DFT results

When BaLa2Hg4 [Immm] is calculated with SevenNet-l3i5 (machine-learned potential), the Voigt–Reuss–Hill shear modulus is 12.51 GPa, the Hill-averaged Young's modulus is 33.80 GPa, the νH is 0.351, the longitudinal sound velocity vl (polycrystalline) is 2.490 km s⁻¹, the transverse acoustic velocity vT in polycrystalline form is 1.193 km s⁻¹ and the Debye characteristic temperature from elastic data is 124.7 K. When the ZnPSe3 bilayer is calculated with r2SCAN+rVV10 (remark: this method failed a lab check: work of separation), the reversible work of separation per unit interface area is 0.255 J m-2. We ran PBEsol+DMFT at 600 K with a fixed double counting on Co9Si [No. 166] (double counting: fixed, bands: pbesol, kelvin: 600) and found that its magnetic-ion character at the poorer band edge in DMFT, set to 0 if gapless or if a wide band determines the gap is 0.00 % and its site-averaged persistent magnetic moment μ_Co in DMFT is 1.02 μ_B. We ran r²SCAN on Sr3P4 [Fdd2] (remark: signs depend on the cell's orientation) and found that its nonlinear optical coefficient d32 is 19.4 pm/V, its nonlinear optical coefficient d33 is 12.9 pm/V and its nonlinear optical coefficient d31 is -2.22 pm/V. We ran r²SCAN on Ag3F7Rh [No. 8] and found that its Ag-4d N(EF) per eV per Ag atom is 0.86, its Rh-4d N(EF) per eV per Rh atom is 1.65 and its F-2p N(EF) per eV per F atom is 0.27. We ran r2SCAN+rVV10 on BeRb2Se4Si [No. 70] and found that its magnitude of CQ(Be) is 0.063 MHz, its maximum beryllium nuclear quadrupole resonance (NQR) frequency is 0.033 MHz, its Si-site Vzz is -0.155 ×10²¹ V/m², its EFG asymmetry parameter η at the Si site is 0.66, its Se-site Vzz is 23.6 ×10²¹ V/m² and its EFG asymmetry parameter η at the Se site is 0.55. We ran r2SCAN+rVV10 on RbNaInCl3 [P21/m] and found that its magnitude of CQ(Na) is 1.91 MHz, its maximum sodium nuclear quadrupole resonance (NQR) frequency is 1.02 MHz, its In-site Vzz is -10.4 ×10²¹ V/m², its EFG asymmetry parameter η at the In site is 0.02, its magnitude of CQ(In) is 194 MHz and its maximum indium nuclear quadrupole resonance (NQR) frequency is 32.3 MHz. We ran r2SCAN+rVV10 on Br9Cs3Nb2 [No. 194] and found that its single-crystal elastic constant C11 is 29.0 GPa, its single-crystal elastic constant C12 is 10.9 GPa, its single-crystal elastic constant C13 is 8.3 GPa, its single-crystal elastic constant C33 is 33.0 GPa and its single-crystal elastic constant C44 is 8.4 GPa. We ran r²SCAN on FeGaLiTi [No. 216] and found that its B0 is 92 GPa. When the zinc vacancy (VZn) in PSbSr2Zn [No. 11] (in the growth limit that most favours this defect) is calculated with r2SCAN+rVV10 with HSE06 band edges (remark: further charges may be stable), the defect formation energy E^f for a mid-gap Fermi level is 1.28 eV. When Cr2Ge [P-3m1] (double counting: fixed, kelvin: 600) is calculated with PBEsol+DMFT at 600 K with a fixed double counting, paramagnetic, the paramagnetic DMFT band gap is 0.0 eV, the maximum single-axis long-lived local moment of the paramagnetic phase from DMFT is 3.70 μ_B and the largest equal-time local moment along one axis in DMFT is 3.94 μ_B. We ran PBEsol+D3(BJ) on BeHg2Te3 [No. 164] and found that its average volume per atom is 23.2 Å3/atom.